Compound  Space group  System  Functional  Result
cubic indium mononitride  #216  (1 1 0) surface plane, 14.3 Å slab  PBE  avg. NN distance rNN 2.157 angstrom; film thickness (nucleus to nucleus) 12.61 angstrom; minimum nearest-neighbour distance 2.086 angstrom
orthorhombic niobium(III) iodide  #59  -  r²SCAN+D4  largest site-resolved magnetic moment 0.59 μ_B; μ0M 0.00 T; E(lowest non-FM order) − E(FM) -9 meV per magnetic atom
tetragonal sodium aluminum iodide  #88  -  r²SCAN+rVV10  magnetization M 0.00 μB/atom
tetragonal Na7O2Cl3  #139  -  r2SCAN  mass per unit volume 2.20 g/cm^3; energy relative to competing phases 19 meV per atom; E_coh 3.14 eV/atom